r2SCAN gives PrU2O6 [P-3m1] (remark: 4f moments left out; the magnetic order is undecided) a largest atomic moment of 1.27 μB, a magnetisation of 0.28 T and a size of the spin polarisation at Fermi level of 100 %.
r2SCAN+rVV10 gives orthorhombic ErUTe₄ (erbium uranium telluride) [Imm2] (remark: 4f moments left out) a largest atomic moment of 2.37 μB, a magnetisation of 0.00 T, a size of the spin polarisation at Fermi level of 0.00 % and a lead of parallel spins over the best other order of -6 meV per magnetic atom.
r2SCAN predicts that rhombohedral GdAlO₃ (gadolinium aluminum oxide) [R3̄c] has a largest atomic moment of 6.87 μB, a magnetisation of 0.00 T and a lead of parallel spins over the best other order of -2 meV per magnetic atom. In experiments on GdAlO3 (Pnma), the ordered moment is 6.1 μB (for Gd, below 0.83 of the Néel temperature, neutron diffraction).
r2SCAN gives tetragonal Co1 Ge1 La1 N1 [P4/nmm] (remark: the magnetic order is undecided) a largest atomic moment of 0.48 μB, a magnetisation of 0.08 T, a size of the spin polarisation at Fermi level of 47 % and a lead of parallel spins over the best other order of 2 meV per magnetic atom.
r2SCAN+rVV10 gives triclinic Nb1 O1 Sc1 Se3 [P1̄] (remark: the magnetic order is undecided) a largest atomic moment of 0.56 μB, a magnetisation of 0.09 T, a size of the spin polarisation at Fermi level of 53 % and a lead of parallel spins over the best other order of 0.0 meV per magnetic atom.
r2SCAN gives Dy3Fe2B10 [P2/m] (remark: 4f moments left out; the magnetic order is undecided) a largest atomic moment of 1.80 μB, a magnetisation of 0.00 T, a size of the spin polarisation at Fermi level of 0.00 % and a lead of parallel spins over the best other order of -1 meV per magnetic atom.
r2SCAN+rVV10 predicts that ilmenite-type ZnMnO₃ (remark: the magnetic order is undecided) has a largest atomic moment of 2.52 μB, a magnetisation of 0.72 T and a lead of parallel spins over the best other order of 0.0 meV per magnetic atom.
r2SCAN predicts that rhombohedral As3 Ni4 S4 Se1 [R3] (remark: the magnetic order is undecided) has a largest atomic moment of 0.77 μB, a magnetisation of 0.06 T, a size of the spin polarisation at Fermi level of 32 % and a lead of parallel spins over the best other order of -28 meV per magnetic atom.
r2SCAN+U predicts that LiFe3Hf2V2O12 [R3] has a largest atomic moment of 3.95 μB and a magnetisation of 0.59 T.
r2SCAN gives tetragonal Co-Ga-Al compound Co₂GaAl [P4/mmm] a largest atomic moment of 0.65 μB, a magnetisation of 0.00 T, a size of the spin polarisation at Fermi level of 0.00 % and a lead of parallel spins over the best other order of -35 meV per magnetic atom.
r2SCAN+rVV10 gives orthorhombic Ca₂N (calcium nitride) [Pbcn] (remark: the magnetic order is undecided) a largest atomic moment of 0.13 μB, a magnetisation of 0.16 T and a size of the spin polarisation at Fermi level of 55 %.
r2SCAN+rVV10 predicts that cubic Nb-V compound NbV₂ [Fd3̄m] has a largest atomic moment of 0.03 μB and a size of the spin polarisation at Fermi level of 12 %.
r2SCAN+rVV10 gives orthorhombic Ba-Cu compound Ba₄Cu [Cmce] a largest atomic moment of 0.07 μB, a magnetisation of 0.02 T and a size of the spin polarisation at Fermi level of 23 %.
r2SCAN predicts that monoclinic Li₂CoN (lithium cobalt nitride) [P2₁/c] (remark: the magnetic order is undecided) has a largest atomic moment of 1.74 μB, a magnetisation of 0.00 T and a lead of parallel spins over the best other order of -2 meV per magnetic atom.
r2SCAN gives YV6W [P4/nmm] a largest atomic moment of 1.83 μB, a magnetisation of 0.00 T, a size of the spin polarisation at Fermi level of 0.00 % and a lead of parallel spins over the best other order of -74 meV per magnetic atom.
r2SCAN+rVV10 predicts that triclinic Br1 Cu1 H1 O1 [P1̄] has a largest atomic moment of 0.61 μB, a magnetisation of 0.00 T and a lead of parallel spins over the best other order of -12 meV per magnetic atom.